Calculations on HfFeO3 (Pnma) with r2SCAN+U yield a unit cell volume of 209.8 Å³, a number of formula units Z of 4 and a volume per atom of 10.49 Å³.

Calculations on wurtzite-stannite MgCu2SiS4 with BLYP yield a cell volume V (Z = 2) of 321.6 Å³.

With DFT-PBEsol, we obtain for GaHBr (C2/m) a cell volume V of 309.4 Å³ and a number of formula units Z of 4.

Calculations on rocksalt ZnO with DFT (LDA) yield a cell volume of 74.94 Å³ and a number of formula units Z of 4.

With GFN1-xTB (tight binding), we obtain for Sn3Ge2 (Imm2) a unit cell volume of 577.5 Å³ and a number of formula units Z of 4.

With MACE-MPA-0+D3(BJ) (machine-learned potential), we obtain for gamma-HAlO2 (Cmc2_1) a cell volume V (Z = 4) of 128.1 Å³.

With r2SCAN0, we obtain for BeCO3 (R3) a volume of the unit cell (hexagonal axes, Z = 3) of 169.2 Å³.

Calculations on In3K (I-4m2) with DFT-r2SCAN yield a volume of the unit cell (Z = 6) of 824.9 Å³ and a volume per atom of 34.37 Å³.

With DFT-r2SCAN, we obtain for NaFe2O4 (P-1) a unit cell volume of 165.3 Å³ and a number of atoms in the cell of 14.

With DFT-PBEsol, we obtain for Sn3ZnPt4Ce2 (P-4m2) a unit cell volume of 209.1 Å³ and a number of formula units Z of 1.

Calculations on ZrCo2BaO6 (P4/mmm) with SevenNet-0 (machine-learned potential) yield a unit cell volume of 113.9 Å³ and a number of formula units Z of 1.

Calculations on TaSb3O8 (P-1) with DFT-r2SCAN yield a cell volume V (Z = 1) of 159.6 Å³.

With PET-OMAD-S (machine-learned potential), we obtain for Cd4BeSe2Te3 (Cm) a conventional cell volume of 579.2 Å³, a number of atoms in the cell of 20 and a volume per atom of 28.96 Å³.

With r2SCAN+rVV10, we obtain for Y2Ni3SnGe4 (P-4m2) a cell volume of 170.5 Å³ and a number of formula units Z of 1.

With HSE06+D3(BJ), we obtain for Ga2Ag2S3Te (P3m1) a unit cell volume of 177.6 Å³ and a number of formula units Z of 1.

With MACE-MPA-0 (machine-learned potential), we obtain for PtOsCaSi2 (I-4m2) a volume of the unit cell of 170.5 Å³ and a number of formula units Z of 2.

With PET-OMat-S (machine-learned potential), we obtain for NbZr5C2As2 (Amm2) a conventional cell volume (20 atoms) of 339.2 Å³ and a volume per atom of 16.96 Å³.

With DFT-PBEsol, we obtain for Co2P (Fm-3m) a conventional cell volume of 132.9 Å³ and a number of formula units Z of 4.

Calculations on CuPt-type GaCuS2 with PBEsol+D3 yield a volume of the conventional unit cell (hexagonal axes) of 200.6 Å³, a number of atoms in the cell of 12 and a volume per atom of 16.72 Å³.

Calculations on dhcp Co (P6_3/mmc) with MEAM (force field) yield a unit cell volume of 44.22 Å³ and a number of atoms in the cell of 4.

With DFT-PBE, we obtain for HfAl2CaO6 (R32) a unit cell volume (hexagonal axes) of 303.2 Å³ and a number of atoms in the cell of 30.

With rMS-RPBEl, we obtain for PbFeMn2 (P4/mmm) a unit cell volume of 63.53 Å³, a number of atoms in the cell of 4 and a volume per atom of 15.88 Å³.

Calculations on IrSc3O6 (R-3) with DFT-PBEsol yield a unit cell volume (hexagonal axes, Z = 6) of 692.8 Å³.

Calculations on FeNi2Zn (Pmmm) with PET-OMat-S (machine-learned potential) yield a cell volume of 46.71 Å³ and a number of formula units Z of 1.